| Compound | Symmetry | Theory | Remark | Result |
|---|---|---|---|---|
| trigonal SnO$_{2}$ | P$\bar{3}$m1, #164 | PBE+D3(BJ) | - | unit cell volume (Z = 1) 40.79 Å³; volume per atom 13.60 Å³ |
| tetragonal HfTaW$_{2}$Ge$_{2}$ | P4mm, #99 | vdW-DF-cx | - | unit cell volume 99.24 Å³; number of atoms in the cell 6; volume per atom 16.54 Å³ |
| trigonal Ge$_{2}$Ga$_{2}$S$_{5}$ | P$\bar{3}$m1, #164 | LDA | - | unit cell volume (Z = 1) 163.6 Å³ |
| cubic Mg$_{2}$PtGa | F$\bar{4}$3m, #216 | SevenNet-0 (machine-learned potential) | - | unit cell volume 262.7 Å³; number of atoms in the cell 16 |
| epsilon-ZrH2 | I4/mmm | r2SCAN | - | unit cell volume (Z = 2) 54.96 Å³; volume per atom 9.160 Å³ |
| E-phase TiNiSi | - | r2SCAN | - | unit cell volume 155.5 Å³; number of formula units Z 4 |
| monoclinic Tl$_{3}$Sr$_{2}$PaO$_{6}$ | C2/m, #12 | r2SCAN | - | unit cell volume 447.8 Å³; number of formula units Z 2 |
| monoclinic YAg$_{3}$PdO$_{4}$ | C2/m, #12 | r2SCAN | - | unit cell volume (Z = 4) 664.6 Å³ |
| orthorhombic MnNb$_{2}$O$_{6}$ | Pbcn, #60 | LDA | - | unit cell volume 395.6 Å³; number of atoms in the cell 36; volume per atom 10.99 Å³ |
| tetragonal CaMgH$_{4}$ | P4/mmm, #123 | r2SCAN | - | unit cell volume (6 atoms) 64.93 Å³ |
| monoclinic PtPd$_{2}$TiSi$_{4}$ | Pm, #6 | SevenNet-l3i5 (machine-learned potential) | doubtful: it relaxed to a cell whose proportions differ from the given one's by over 8% | unit cell volume 123.3 Å³; number of formula units Z 1 |
| alpha-quartz SiO$_{2}$ | - | CHGNet 0.3.0 (machine-learned potential) | - | unit cell volume (Z = 3) 124.4 Å³ |
| monoclinic MnCoB$_{8}$ | P2/m, #10 | r2SCAN | - | unit cell volume (Z = 1) 72.00 Å³ |
| rhombohedral Fr$_{2}$YAcS$_{4}$ | R$\bar{3}$m, #166 | r2SCAN | - | unit cell volume (hexagonal axes) 793.4 Å³; number of atoms in the cell 24 |
| hexagonal CrNb$_{4}$S$_{8}$ | P6$_{3}$/mmc, #194 | r2SCAN | - | unit cell volume 468.0 Å³; number of formula units Z 2 |
| tetragonal Ca$_{2}$PdCu$_{4}$Ga$_{3}$ | P$\bar{4}$m2, #115 | r2SCAN | - | unit cell volume 173.1 Å³; number of formula units Z 1; volume per atom 17.31 Å³ |
| MgTa2O6 | P42/mnm | r2SCAN | - | unit cell volume (18 atoms) 205.0 Å³; volume per atom 11.39 Å³ |
| trigonal MnBr$_{2}$ | P$\bar{3}$m1, #164 | BEEF-vdW | - | unit cell volume (Z = 1) 88.68 Å³ |
| orthorhombic Ca$_{4}$NBiTe | Cmcm, #63 | r²SCAN+rVV10 | - | unit cell volume 733.0 Å³; number of formula units Z 4 |
| orthorhombic KRbMg$_{2}$Ag$_{2}$Te$_{4}$ | C222, #21 | r2SCAN | - | unit cell volume 634.4 Å³; number of formula units Z 2 |
| NaBa3SbO6 | R-3c | LDA | - | unit cell volume (hexagonal axes) 1060 Å³; number of formula units Z 6; volume per atom 16.06 Å³ |
| hexagonal Nb$_{14}$BeAl$_{6}$C$_{7}$ | P6$_{3}$/m, #176 | r2SCAN | - | unit cell volume 808.6 Å³; number of formula units Z 2 |
| rhombohedral KScIn$_{2}$Br$_{6}$ | R3, #146 | HSE06 | - | unit cell volume (hexagonal axes) 1119 Å³; number of atoms in the cell 30 |
| tetragonal Cs$_{4}$SnPb$_{3}$Br$_{12}$ | I4/m, #87 | HSE06 | - | unit cell volume 1636 Å³; number of formula units Z 2; volume per atom 40.90 Å³ |
| cubic Mn$_{2}$FeGa | F$\bar{4}$3m, #216 | PBEsol | doubtful | unit cell volume 182.3 Å³; number of atoms in the cell 16 |
| Zr2MnRu | Fm-3m | r2SCAN | - | unit cell volume (Z = 4) 285.1 Å³ |
| hexagonal YGa$_{2}$ | P6/mmm, #191 | r²SCAN+rVV10 | - | unit cell volume (Z = 1) 61.74 Å³ |
| tetragonal AgReO$_{4}$ | I4$_{1}$cd, #110 | PBEsol | - | unit cell volume 1606 Å³; number of atoms in the cell 96 |
| tetragonal Cs$_{2}$CuICl$_{6}$ | I4/mmm, #139 | r²SCAN+rVV10 | - | unit cell volume 618.6 Å³; number of atoms in the cell 20 |
| orthorhombic AgSnTeSe$_{4}$ | Imma, #74 | r²SCAN+rVV10 | - | unit cell volume 751.2 Å³; number of formula units Z 4 |
| trigonal Hf$_{2}$PtSe$_{6}$ | P$\bar{3}$m1, #164 | optB88-vdW | - | unit cell volume (Z = 1) 220.5 Å³ |
| orthorhombic Si$_{3}$GeSn$_{2}$ | Imm2, #44 | r2SCAN | - | unit cell volume 301.4 Å³; number of formula units Z 2; volume per atom 25.12 Å³ |